Simulation summary

With r²SCAN with HSE06 band edges, we obtain for a Cl-for-O substitution in triclinic Nb2Li8O9 [P-1] (site 2i at 0.42 0.36 0.06) (remark: further charges may be stable) a PL band width W(300 K) for hole capture by the 0 state of 0.69 eV.
With r²SCAN with HSE06 band edges, we obtain for interstitial Si in ZrSi2O6 [C2/c] a PL band width W(300 K) for hole capture by the +1 state of 0.80 eV.